DFT results

Formula & Space group & System & Functional & Remark & Result \\
\hline
trigonal C5CrSi3Ti & No. 156 & +1% isotropic strain within the (0001) plane & r2SCANh & - & largest atomic spin magnetic moment 2.075 μB; ΔE vs. the undeformed cell 3.183 meV per atom; ⟨σ∥⟩ (tension positive) 4.554 GPa \\
trigonal CGd2N2O2 & No. 164 & - & PBEsol & - & largest atomic spin magnetic moment 6.773 μB \\
monoclinic Ca3N2 (calcium nitride) & No. 12 & C-for-N substitution (C_N) (site 2 of 3), site fraction 1/12 & HSE06 & doubtful: two programs disagree under PBEsol & largest atomic spin magnetic moment 0.657 μB \\
Li6NiOF6 & I4/mmm & - & PBE+U & - & largest atomic spin magnetic moment 1.760 μB \\
SrCo2Ga2 & I4/mmm & (100) surface, 8.3 Å film & mBEEF & - & largest atomic spin magnetic moment 1.621 μB \\
Cu2RuBr6 & R-3 & - & r2SCAN+rVV10 & - & largest atomic spin magnetic moment 0.676 μB \\
trigonal Na2NiO2 & No. 164 & - & vdW-DF & - & largest atomic spin magnetic moment 1.108 μB \\
Br6Mn2Pb & - & nanosheet & PBEsol & - & largest atomic spin magnetic moment 4.486 μB \\
cubic Cs2CuF6K & No. 225 & - & LDA & - & largest atomic spin magnetic moment 1.019 μB \\
hexagonal tricobalt nitride & - & -1.6% isotropic strain within the (10-10) plane & HSEsol & - & largest atomic spin magnetic moment 1.457 μB \\
TiCrSn2O8 & Immm & - & SCAN & - & largest atomic spin magnetic moment 2.061 μB \\
orthorhombic AgMnTe2Tl & No. 22 & - & TASK & - & largest atomic spin magnetic moment 4.471 μB \\